Compound	Space group	Theory	Total spin moment [μB/formula unit]
K₃AsTe₃	P2₁3	r2SCAN+rVV10	0.00
covellite CuS	P63/mmc	revPBE	0.00